formula	symmetry	method	result
MgGa2Br8	C2/c	r2SCAN+rVV10	nearest neighbours (Ga–Br) 2.28 Å; nearest neighbours (Mg–Br) 2.66 Å
La9Bi5O5	P4/n	r2SCAN+rVV10	nearest neighbours (La–O) 2.34 Å; nearest neighbours (La–Bi) 3.32 Å
KMnTiS3	P-1	DFT-r2SCAN	nearest neighbours (Mn–S) 2.28 Å; nearest neighbours (Ti–S) 2.47 Å; nearest neighbours (K–S) 3.14 Å
CoZn3	I4/mmm	DFT-r2SCAN	nearest neighbours (Co–Zn) 2.53 Å; nearest neighbours (Zn–Zn) 2.53 Å
Na3LiBi2O6	C2/m	DFT-r2SCAN	nearest neighbours (Bi–O) 2.24 Å; nearest neighbours (Li–O) 2.33 Å; nearest neighbours (Na–O) 2.40 Å
V2Mn	I4/mmm	DFT-r2SCAN	nearest neighbours (V–Mn) 2.50 Å
RbVOBr4	C2	r2SCAN+rVV10	nearest neighbours (V–O) 1.57 Å; nearest neighbours (V–Br) 2.42 Å; nearest neighbours (Rb–Br) 3.41 Å
CaScBi2	R-3m	r2SCAN+rVV10	nearest neighbours (Sc–Bi) 3.00 Å; nearest neighbours (Ca–Bi) 3.22 Å